Calculated properties

When UNi2Sn in Fm-3m is calculated with DFT-r2SCAN, the largest sphere-integrated spin magnetisation is 1.92 μB.
When a random alloy of Ga1.25Al0.75Se3 in Cc is calculated with DFT-r2SCAN, the ΔH_mix is 1.5 meV atom⁻¹, the ΔH_mix/[x(1 − x)] is 0.016 eV per shared site, the ρ_calc is 4.54 g/cm³ and the volume in excess of the Vegard's law prediction is -0.2 %.
We ran DFT-PBEsol on neutral interstitial H (Hᵢ) in Ag1 F6 Pt1 in R3̄ (vs. pure elements, 32 atoms/cell) and found that its defect formation enthalpy ΔHf is -1.57 eV.
We ran r2SCAN + SOC on hole carriers in Ag3 Ge3 P6 Sn2 in I4̄3m (remark: The undoped crystal's own electrons and holes change the coefficient by 10 μV/K or more up to 10¹⁸ per cm³ at 300 K, up to 10²⁰ at 600 K and up to 10²⁰ at 900 K, and the second set's often at heavier doping and lower temperature too. Those values, of which some even have their sign reversed, hang on the gap, and on giving electrons and holes the same relaxation time. r2SCAN usually makes a gap too narrow. HSE06 gives these bands a gap of 0.49 eV) and found that its (PF/τ)_max (300 K) is 23 ×10¹⁰ W/(m K² s), its (PF/τ)_max (600 K) is 33 ×10¹⁰ W/(m K² s) and its (PF/τ)_max (900 K) is 34 ×10¹⁰ W/(m K² s).
When Ba3 Cu1 O9 Ru2 in P2₁/m is calculated with DFT-r2SCAN, the E_f is -2.00 eV atom⁻¹.
We ran DFT-HSE06 on Ag2 Ba1 S1 Se3 Ti1 in P1 and found that its calculated min. direct gap is 1.34 eV and its calculated band gap in the presence of spin-orbit coupling is 1.33 eV.
We ran PET-MAD-S 1.6 (machine-learned potential) on Ge1 P1 Ta1 in P4/nmm and found that its lowest zone-center optical phonon frequency (negative if imaginary) is 96.58 cm-1.
We ran MACE-MPA-0 (machine-learned potential) on NbNi2 in Fd-3m and found that its lowest zone-center optical phonon frequency (negative if imaginary) is 69.27 cm-1.
We ran optB86b-vdW on an atomically thin sheet of S4 Te1 Zr1 in P2/m (N = 2 layers) and found that its surface electron affinity (EA) is 4.93 eV.
When Na1 Np3 Rb3 S8 in R3̄m is calculated with DFT-HSE06, the calculated min. direct gap is 2.35 eV.
We ran DFT (LDA) on Al1 Lu1 Mg1 O4 in Imma and found that its calculated direct gap Eg,dir is 3.103 eV.
We ran r2SCAN+rVV10 on titanium disilicide (111) (C54 structure) with a ruthenium(0001) overlayer (remark: this method failed its lab check) and found that its work of separation (WoS) is 4.37 J/m^2, its work of adhesion (limited to the metal's work of cohesion) is 4.37 J/m^2 and its contact angle (CA) is 70 deg.
When a random alloy of Cr0.5Mo0.5 in Im-3m is calculated with DFT-r2SCAN, the E_f is 0.12 eV atom⁻¹.
When Cl6 Pd1 Tl2 in Fm3̄m is calculated with r2SCAN+rVV10, the specific heat at constant volume at 298 K is 0.290 J g⁻¹ K⁻¹.
When titanium silicon carbide on gallium antimonide (001) is calculated with DFT-r2SCAN, the interface energy per unit area is -0.63 J/m^2.
When electron carriers in strontium zinc oxide in P3₁21 is calculated with HSE06 + SOC, the (PF/τ)_max (300 K) is 2.5 ×10¹⁰ W/(m K² s), the (PF/τ)_max (600 K) is 7.1 ×10¹⁰ W/(m K² s) and the (PF/τ)_max (900 K) is 13 ×10¹⁰ W/(m K² s).
We ran PET-OMAD-S (machine-learned potential) on B1 In3 P3 Sb1 in P3m1 and found that its lowest zone-center optical phonon frequency (negative if imaginary) is 23.51 cm-1.
When 2H-lead iodide is calculated with r2SCAN+rVV10, the average on-site IFC (Pb) is 53 N/m and the average on-site IFC (I) is 40 N/m.
When K4 P2 S9 V1 in Pna2₁ is calculated with r2SCAN+rVV10, the effective valence band density of states (300 K) is 4.4e+19 cm⁻³, the spacing between the uppermost valence band and the next one of like spin is 0.00 eV and the energy spacing ΔE between the α- and β-spin valence-band tops is 0.00 eV.
When ScNi4Ga in F-43m is calculated with DFT-r2SCAN, the Sc-3d N(EF) per eV per Sc atom is 0.32, the Ni-3d N(EF) per eV per Ni atom is 0.77, the Ga-4s N(EF) per eV per Ga atom is 0.053 and the Ga-4p N(EF) per eV per Ga atom is 0.45.
When an Amm2 barium titanate (010)/P2₁/m titanium trisulfide (101̄) junction, coincidence cell 2 is calculated with r2SCAN+rVV10, the work of interfacial separation is 0.610 J/m^2, the minimum distance across the interface d_min is 2.08 angstrom and the interface dipole (ID) is -0.496 eV.
We ran r2SCAN+rVV10 on Fe1 K1 Se2 in C2/c and found that its elastic stiffness C46 is -3.4 GPa.
We ran r2SCAN with HSE06 band edges on the Mg vacancy (VMg) in magnesium orthosilicate in P3̄m1 (Wyckoff position 3f (0.5, 0, 0.5), growth conditions most favorable for the defect) and found that its formation energy at the VBM for charge state +2 is 3.94 eV, its formation energy at the VBM for charge state -1 is 5.32 eV and its formation energy at the VBM for charge state -2 is 8.17 eV.
We ran r2SCAN+rVV10 on 237Np Mössbauer spectroscopy of I4 Na1 Np1 in C2/m and found that its Np isomer shift relative to NpAl₂ is 27 mm/s.
When BeMn3Te4 in Cm is calculated with TASK, the largest local magnetic moment (spin contribution) is 4.352 μB.
When Ir1 La1 Rh1 in Imma is calculated with HSEsol, the calculated band gap is 0.00 eV.
When La1 Nb1 O8 Si2 in I4̄m2 is calculated with TM, the calculated band gap is 2.35 eV.
When Hf7 Ta1 in I4/mmm is calculated with PET-MAD-S 1.6 (machine-learned potential), the average volume per atom is 21.4 Å³/atom.
When the Be self-interstitial (Beᵢ) in Be2 O10 P3 Rb1 in C2/c is calculated with DFT-HSE06, the (2+/0) defect level above the top of the valence band is 3.77 eV, the (2+/0) defect level below the bottom of the conduction band is 3.83 eV, the (3-/4-) defect level above the top of the valence band is 7.58 eV and the (3-/4-) defect level below the bottom of the conduction band is 0.02 eV.
We ran DFT-r2SCAN on Mg1 Sn1 Tm1 in I4/mmm and found that its average Bader charge of Tm is 1.45 e, its average Bader charge of Mg is 1.21 e and its average Bader charge of Sn is -2.58 e.
When ordered Ge₀.₄Sn₀.₆ in R3m (+1.5% (0001) biaxial strain) is calculated with DFT (LDA), the calculated band gap is 0.00 eV.
We ran MACE-MPA-0 (machine-learned potential) on Pt1 Sb1 Se1 in Pmn2₁ and found that its Hill-averaged shear modulus GH is 37.21 GPa, its Young's modulus (Voigt–Reuss–Hill average) is 98.85 GPa, its Hill-averaged Poisson ratio is 0.328, its longitudinal acoustic velocity (polycrystalline average) is 3.870 km s⁻¹, its polycrystalline transverse sound velocity is 1.957 km s⁻¹ and its Debye temperature from elastic wave velocities is 231.2 K.